orthorhombic Mg2TaSb3O12 (Cmm2) by PBEsol → unit cell volume 409.6 Å³, number of formula units Z 2
Ni2BeGe (Fm-3m) by r2SCAN → unit cell volume (Z = 4) 167.8 Å³, volume per atom 10.49 Å³
tetragonal Ba3Al2O5F2 (I4/mmm) by r2SCAN → unit cell volume 337.0 Å³, number of formula units Z 2
tetragonal NaCd2Bi2 (P4/nmm) by r2SCAN+rVV10 → unit cell volume (Z = 2) 313.4 Å³
monoclinic SrCu4O3 (Cm) by r2SCAN → unit cell volume (160 atoms) 2222 Å³
tetragonal NaAlSe2 (I4/mcm) by PBEsol → unit cell volume (16 atoms) 358.6 Å³, volume per atom 22.41 Å³
monoclinic MgCdZn2S4 (Cm) by PBE+D3(BJ) → unit cell volume 348.2 Å³, number of atoms in the cell 16
NaCu2AsS4 (I-42m) by r2SCAN → unit cell volume (Z = 2) 320.5 Å³
tetragonal SrGaN (P4/nmm) by r2SCAN → unit cell volume (Z = 2) 112.1 Å³
HfTiCu2Ge2 (I4mm) by SevenNet-0 (machine-learned potential) → unit cell volume (12 atoms) 188.8 Å³
monoclinic TiMoReS6 (Cm) by BEEF-vdW → unit cell volume 351.9 Å³, number of formula units Z 2, volume per atom 19.55 Å³
tetragonal MgBi2O6 (P4_2/mnm) by LDA → unit cell volume 232.1 Å³, number of formula units Z 2